First-principles data

DFT (LDA) predicts that AgCdSn in I4mm has a formation energy of 0.0 eV/atom.
r2SCAN+rVV10 gives LaRaBr$_4$ in #15 a nearest-neighbour bond length d(La–Br) of 3.15 Å and a nearest-neighbour bond length d(Ra–Br) of 3.37 Å.